Simulation summary

When hP6-tungsten diboride is calculated with r²SCAN, the electrons per atom (filled shells, W 5d) is 4.7, the band centre from the Fermi level (filled shells, W 5d) is -3.18 eV, the electrons per atom (filled shells, B 2p) is 2.5 and the band centre from the Fermi level (filled shells, B 2p) is -4.24 eV. When Hf2Ir3Al [P6_3/mmc] is calculated with r²SCAN, the electrons per atom (filled shells, Hf 5d) is 2.9, the band centre from the Fermi level (filled shells, Hf 5d) is -3.12 eV, the electrons per atom (filled shells, Ir 5d) is 8.0, the band centre from the Fermi level (filled shells, Ir 5d) is -3.48 eV, the electrons per atom (filled shells, Al 3p) is 2.3 and the band centre from the Fermi level (filled shells, Al 3p) is -4.33 eV. When CdSnCl4 [P2/m] is calculated with r²SCAN+rVV10, the electrons per atom (filled shells, Cd 4d) is 10, the band centre from the valence band top (filled shells, Cd 4d) is -7.74 eV, the electrons per atom (filled shells, Sn 5s) is 2.0, the band centre from the valence band top (filled shells, Sn 5s) is -4.51 eV, the electrons per atom (filled shells, Sn 5p) is 1.3 and the electrons per atom (filled shells, Cl 3p) is 5.5. When MnFeAl [I4mm] is calculated with r²SCAN, the electrons per atom (filled shells, Mn 3d) is 5.7, the band centre from the Fermi level (filled shells, Mn 3d) is -2.41 eV, the electrons per atom (filled shells, Fe 3d) is 6.8, the band centre from the Fermi level (filled shells, Fe 3d) is -2.43 eV, the electrons per atom (filled shells, Al 3p) is 2.6 and the band centre from the Fermi level (filled shells, Al 3p) is -3.65 eV. We ran r²SCAN on RhPTe [P213] and found that its electrons per atom (filled shells, Rh 4d) is 8.2, its band centre from the valence band top (filled shells, Rh 4d) is -2.88 eV, its electrons per atom (filled shells, P 3p) is 3.5, its band centre from the valence band top (filled shells, P 3p) is -3.52 eV, its electrons per atom (filled shells, Te 5s) is 1.8 and its band centre from the valence band top (filled shells, Te 5s) is -11.87 eV. When V4MoAl [P4/mmm] is calculated with r²SCAN, the electrons per atom (filled shells, V 3d) is 3.9, the band centre from the Fermi level (filled shells, V 3d) is -1.68 eV, the electrons per atom (filled shells, Mo 4d) is 5.4, the band centre from the Fermi level (filled shells, Mo 4d) is -2.26 eV, the electrons per atom (filled shells, Al 3p) is 2.5 and the band centre from the Fermi level (filled shells, Al 3p) is -3.00 eV. When La7Rh2Ge2 [Imm2] is calculated with r²SCAN, the electrons per atom (filled shells, Ge 4s) is 1.4, the band centre from the Fermi level (filled shells, Ge 4s) is -7.95 eV, the electrons per atom (filled shells, Ge 4p) is 3.0 and the band centre from the Fermi level (filled shells, Ge 4p) is -1.80 eV. When C13H17ClN2O3S [P-1] is calculated with r²SCAN+rVV10, the electrons per atom (filled shells, C 2p) is 2.6, the band centre from the valence band top (filled shells, C 2p) is -5.85 eV, the electrons per atom (filled shells, H 1s) is 0.6, the band centre from the valence band top (filled shells, H 1s) is -6.21 eV, the electrons per atom (filled shells, O 2p) is 4.3 and the band centre from the valence band top (filled shells, O 2p) is -4.84 eV. When Sr7YbIr2O12 [R32] is calculated with r²SCAN, the electrons per atom (filled shells, Yb 5d) is 1.2, the band centre from the Fermi level (filled shells, Yb 5d) is -4.04 eV, the electrons per atom (filled shells, Yb 4f) is 13.2, the band centre from the Fermi level (filled shells, Yb 4f) is -1.35 eV, the electrons per atom (filled shells, Ir 5d) is 6.9 and the band centre from the Fermi level (filled shells, Ir 5d) is -3.17 eV. We ran r²SCAN+U on Ba2NdCu3O6 [P4/mmm] and found that its electrons per atom (filled shells, O 2p) is 5.2 and its band centre from the valence band top (filled shells, O 2p) is -2.58 eV. When BaNiAgP [P4/nmm] is calculated with r²SCAN, the electrons per atom (filled shells, P 3p) is 4.3 and the band centre from the Fermi level (filled shells, P 3p) is -3.91 eV. When La4RuGe3 [Pmm2] is calculated with r²SCAN, the electrons per atom (filled shells, La 5d) is 2.1, the band centre from the Fermi level (filled shells, La 5d) is -1.92 eV, the electrons per atom (filled shells, La 4f) is 0.2, the band centre from the Fermi level (filled shells, La 4f) is -1.53 eV, the electrons per atom (filled shells, Ru 4d) is 7.4 and the band centre from the Fermi level (filled shells, Ru 4d) is -2.05 eV. We ran r²SCAN+rVV10 on C8H16N4S2 [C2/c] and found that its electrons per atom (filled shells, S 3p) is 4.4 and its band centre from the valence band top (filled shells, S 3p) is -1.85 eV. We ran r²SCAN on Zr6NiSn2 [P-62m] and found that its electrons per atom (filled shells, Sn 5p) is 3.0 and its band centre from the Fermi level (filled shells, Sn 5p) is -2.59 eV. When La2Ir2AsPO2 [P4mm] is calculated with r²SCAN, the electrons per atom (filled shells, La 5d) is 1.4, the band centre from the Fermi level (filled shells, La 5d) is -4.58 eV, the electrons per atom (filled shells, La 4f) is 0.2, the band centre from the Fermi level (filled shells, La 4f) is -3.60 eV, the electrons per atom (filled shells, Ir 5d) is 7.8 and the band centre from the Fermi level (filled shells, Ir 5d) is -4.04 eV. We ran r²SCAN on NbW5 [Cmmm] and found that its electrons per atom (filled shells, Nb 4d) is 4.3, its band centre from the Fermi level (filled shells, Nb 4d) is -2.72 eV, its electrons per atom (filled shells, W 5d) is 4.9 and its band centre from the Fermi level (filled shells, W 5d) is -2.88 eV. We ran r²SCAN+rVV10 on C14H12InN5O8 [Aea2] and found that its electrons per atom (filled shells, In 5s) is 0.6, its band centre from the valence band top (filled shells, In 5s) is -5.64 eV, its electrons per atom (filled shells, In 5p) is 0.8, its band centre from the valence band top (filled shells, In 5p) is -4.48 eV, its electrons per atom (filled shells, C 2p) is 2.5 and its band centre from the valence band top (filled shells, C 2p) is -5.16 eV. When YbNi2Si2 [I4/mmm] is calculated with r²SCAN, the electrons per atom (filled shells, Yb 5d) is 2.2, the band centre from the Fermi level (filled shells, Yb 5d) is -4.09 eV, the electrons per atom (filled shells, Yb 4f) is 13.6, the band centre from the Fermi level (filled shells, Yb 4f) is -0.67 eV, the electrons per atom (filled shells, Ni 3d) is 8.9 and the band centre from the Fermi level (filled shells, Ni 3d) is -2.41 eV. We ran r²SCAN on MgIn2 [Cmcm] and found that its electrons per atom (filled shells, In 5s) is 1.4, its band centre from the Fermi level (filled shells, In 5s) is -4.92 eV, its electrons per atom (filled shells, In 5p) is 2.2 and its band centre from the Fermi level (filled shells, In 5p) is -3.30 eV. We ran r²SCAN+U+rVV10 on BaCu2MnCl8 [C2/m] and found that its electrons per atom (filled shells, Ba 5p) is 6.0, its band centre from the valence band top (filled shells, Ba 5p) is -11.59 eV, its electrons per atom (filled shells, Cu 3d) is 9.3, its band centre from the valence band top (filled shells, Cu 3d) is -3.68 eV, its electrons per atom (filled shells, Mn 3d) is 5.2 and its band centre from the valence band top (filled shells, Mn 3d) is -2.98 eV. We ran r²SCAN on La3CrN5 [I4/mcm] and found that its electrons per atom (filled shells, N 2p) is 3.9 and its band centre from the valence band top (filled shells, N 2p) is -2.66 eV. When K2RhH2F8 [P2_1/c] is calculated with r²SCAN, the electrons per atom (filled shells, K 3p) is 6.0, the band centre from the valence band top (filled shells, K 3p) is -10.87 eV, the electrons per atom (filled shells, Rh 4d) is 6.6, the band centre from the valence band top (filled shells, Rh 4d) is -3.18 eV, the electrons per atom (filled shells, H 1s) is 0.3 and the band centre from the valence band top (filled shells, H 1s) is -7.19 eV. We ran r²SCAN+rVV10 on Ba2TeF2 [I4/mmm] and found that its electrons per atom (filled shells, F 2p) is 5.7 and its band centre from the valence band top (filled shells, F 2p) is -5.10 eV. When BaCa5Ag6 [Cmmm] is calculated with r²SCAN, the electrons per atom (filled shells, Ba 5p) is 6.0, the band centre from the Fermi level (filled shells, Ba 5p) is -14.04 eV, the electrons per atom (filled shells, Ag 4d) is 9.9 and the band centre from the Fermi level (filled shells, Ag 4d) is -5.01 eV. When ScNi5Zn7 [Imm2] is calculated with r²SCAN, the electrons per atom (filled shells, Sc 3d) is 2.1, the band centre from the Fermi level (filled shells, Sc 3d) is -2.24 eV, the electrons per atom (filled shells, Ni 3d) is 9.0, the band centre from the Fermi level (filled shells, Ni 3d) is -1.89 eV, the electrons per atom (filled shells, Zn 3d) is 10 and the band centre from the Fermi level (filled shells, Zn 3d) is -7.49 eV. When CsNpF8 [P4/nmm] is calculated with r²SCAN, the electrons per atom (filled shells, F 2p) is 5.3 and the band centre from the valence band top (filled shells, F 2p) is -1.48 eV. When tetragonal garnet calcium metagermanate is calculated with r²SCAN, the electrons per atom (filled shells, Ge 4s) is 0.6, the band centre from the valence band top (filled shells, Ge 4s) is -7.12 eV, the electrons per atom (filled shells, Ge 4p) is 1.0, the band centre from the valence band top (filled shells, Ge 4p) is -3.98 eV, the electrons per atom (filled shells, O 2p) is 5.1 and the band centre from the valence band top (filled shells, O 2p) is -2.05 eV. We ran r²SCAN on CeGdPt6 [P4/mmm] and found that its electrons per atom (filled shells, Ce 5d) is 2.7, its band centre from the Fermi level (filled shells, Ce 5d) is -3.76 eV, its electrons per atom (filled shells, Ce 4f) is 1.0, its band centre from the Fermi level (filled shells, Ce 4f) is -2.04 eV, its electrons per atom (filled shells, Gd 5d) is 2.2 and its band centre from the Fermi level (filled shells, Gd 5d) is -3.51 eV. We ran r²SCAN+rVV10 on Ba8SrAu6 [R-3] and found that its electrons per atom (filled shells, Ba 5p) is 6.0, its band centre from the Fermi level (filled shells, Ba 5p) is -14.49 eV, its electrons per atom (filled shells, Au 5d) is 9.8 and its band centre from the Fermi level (filled shells, Au 5d) is -4.88 eV. When CoSiF6·6H2O [P-1] is calculated with r²SCAN+U+rVV10, the electrons per atom (filled shells, O 2p) is 5.1, the band centre from the valence band top (filled shells, O 2p) is -4.67 eV, the electrons per atom (filled shells, F 2p) is 5.6 and the band centre from the valence band top (filled shells, F 2p) is -4.58 eV. When ZrTi2Pd4As4 [Pm] is calculated with r²SCAN, the electrons per atom (filled shells, Zr 4d) is 3.1, the band centre from the Fermi level (filled shells, Zr 4d) is -2.90 eV, the electrons per atom (filled shells, Ti 3d) is 2.9, the band centre from the Fermi level (filled shells, Ti 3d) is -2.23 eV, the electrons per atom (filled shells, Pd 4d) is 9.2 and the band centre from the Fermi level (filled shells, Pd 4d) is -3.73 eV. We ran r²SCAN+rVV10 on K3IrCl6 [P2_1/c] and found that its electrons per atom (filled shells, K 3p) is 6.0, its band centre from the valence band top (filled shells, K 3p) is -12.74 eV, its electrons per atom (filled shells, Ir 5d) is 7.4, its band centre from the valence band top (filled shells, Ir 5d) is -2.04 eV, its electrons per atom (filled shells, Cl 3p) is 5.5 and its band centre from the valence band top (filled shells, Cl 3p) is -2.93 eV.